Computed values

r²SCAN predicts that AgCu2S4Ta (P-42m) has a Pugh ratio (K/G) of 1.78, a longitudinal speed of sound of 3.52 km s⁻¹, a transverse acoustic velocity of 2.00 km s⁻¹, a Debye-averaged speed of sound of 2.22 km s⁻¹, a ΘD of 233 K and an amorphous limit of the lattice thermal conductivity of 0.52 W/(m K).
r²SCAN predicts that AuBi4Pd15 (P4/mmm) has a Pd 4d orbital occupancy per atom of 9.3, an occupied Pd 4d band center relative to the Fermi level of -2.74 eV, an Au 5d orbital occupancy per atom of 9.7, an occupied Au 5d band center relative to the Fermi level of -3.94 eV, a Bi 6s orbital occupancy per atom of 1.7 and an occupied Bi 6s band center relative to the Fermi level of -11.47 eV.
r²SCAN predicts that AlHfNi6 (P4/mmm) has a total spin moment (SOC included) of 0.55 μB per formula unit.
r²SCAN+U predicts that the (31-1) surface of Ni2Mn3O8 (C2/m) (ending in O over MnO2) has a perpendicular relaxation of the outermost oxygen atoms away from the slab's central plane of -0.08 Å.
r²SCAN gives N3Nd2Zr3 (P3m1) (remark: 4f moments left out; the magnetic order is undecided) a max. atomic moment of 0.15 Bohr magnetons, a saturation magnetic polarisation Js of 0.04 T, a magnitude of the spin polarization at the Fermi level of 31 % and an energy change from FM to the most stable non-FM ordering of 2 meV per magnetic atom.
r²SCAN gives Bi6O12Te (R-3) a compression modulus of 70 GPa.
r²SCAN gives In2SSe2 (I41md) (remark: signs depend on the cell's orientation) a NLO coefficient d33 of 10.6 pm/V and a NLO coefficient d31 of -4.63 pm/V.
r²SCAN gives Pt2VZn (P4/mmm) a total magnetic moment per atom of 0.00 Bohr magnetons per atom.
r²SCAN+U gives NiO16P4Sn3 (Pm) a b-axis hole mass mh,b of 0.76 m0 and a hole effective mass at 3° from the a axis of 6.5 m0.
r²SCAN gives GaTaZn2 (P4/mmm) a Wulff shape elongation of 1, a flatness of the equilibrium crystal habit of 1.04, a mean surface energy of the equilibrium morphology of 1.75 J/m2, a 5 nm particle formation energy of 0.018 eV per atom and a Wulff crystal sphericity of 0.94.
r²SCAN+U predicts that F7Tl3W (R3m) has a saturation magnetic polarisation Js of 0.11 T.
HSE06+D3(BJ) predicts that C14N2H6SeS (P1) (at 3 GPa) has a calculated Eg of 2.12 eV.
r²SCAN predicts that B3K2O8Sb (P21/c) has an average on-site force constant of K of 48 N/m, an average on-site force constant of Sb of 626 N/m, an average on-site force constant of B of 581 N/m and an average on-site force constant of O of 356 N/m.
SevenNet-0 (machine-learned potential) predicts that GdInNiPd3 (R3m) has a compression modulus of 126 GPa.
GGA-PBEsol predicts that quadruple perovskite Cu3O12Sn4Sr has an atomic volume of 11.5 Å^3/atom.
r²SCAN predicts that In3IrSc3Sn2 (P-62m) has a Sc 3d contribution to N(EF) in states per eV per Sc atom of 0.63, an Ir 5d contribution to N(EF) in states per eV per Ir atom of 0.14, an In 5s contribution to N(EF) in states per eV per In atom of 0.018, an In 5p contribution to N(EF) in states per eV per In atom of 0.11, a Sn 5s contribution to N(EF) in states per eV per Sn atom of 0.010 and a Sn 5p contribution to N(EF) in states per eV per Sn atom of 0.077.